YAlO3 in Cm, monoclinic by DFT-PBEsol => volume of the conventional unit cell (20 atoms) 248.0 Å³
AuIn2SnBi in P3m1, trigonal by DFT-PBEsol => volume of the conventional unit cell (Z = 1) 133.5 Å³
Zr4C3Te2 in P-3m1, trigonal by DFT-r2SCAN => volume of the conventional unit cell 164.9 Å³, number of formula units Z 1
NiIn2O4 in Imma, orthorhombic by MACE-MPA-0 (machine-learned potential) => volume of the conventional unit cell 362.8 Å³, number of atoms in the cell 28